Simulation summary

According to DFT (r2SCAN), Li2Mn2Hg13O3 in C2/m has a unit-cell volume of 815.6 Å³, a number of atoms in the cell of 40 and a volume per atom of 20.39 Å³.
According to CHGNet 0.3.0 (machine-learned potential), TiSi in Cmcm has a unit-cell volume of 118.0 Å³ and a number of formula units Z of 4.
At the DFT (PBEsol) level, SbSe2 in C2/c shows a unit-cell volume of 662.5 Å³ and a number of atoms in the cell of 24.
At the hybrid DFT (HSE06) level, ordered Mg0.9375Cd0.0625O in Im-3m shows a unit-cell volume (64 atoms) of 611.2 Å³.
According to PET-OMat-S (machine-learned potential), PuPt5 in R3m has a unit-cell volume (hexagonal axes, 18 atoms) of 319.5 Å³ and a volume per atom of 17.75 Å³.
According to r2SCAN+U, NaV2O5 in Pmmn has a unit-cell volume (16 atoms) of 194.7 Å³.
At the PBE+D3(BJ) level, AuSbAsCl in P3m1 shows a unit-cell volume of 273.2 Å³ and a number of formula units Z of 3.
At the DFT (r2SCAN) level, MgVCrCuZnSn in P1 shows a unit-cell volume (18 atoms) of 295.9 Å³.
At the DFT (r2SCAN) level, Y5Pt2Au2 in Cmce shows a unit-cell volume of 871.9 Å³, a number of atoms in the cell of 36 and a volume per atom of 24.22 Å³.
At the SevenNet-l3i5 (machine-learned potential) level, LiPd in P-6m2 shows a unit-cell volume of 28.48 Å³ and a number of atoms in the cell of 2.
At the DFT (r2SCAN) level, ScAuGe in P63mc shows a unit-cell volume (6 atoms) of 111.9 Å³.
According to DFT (PBEsol), zinc-blende GaAs in F-43m has a unit-cell volume of 181.4 Å³, a number of formula units Z of 4 and a volume per atom of 22.67 Å³.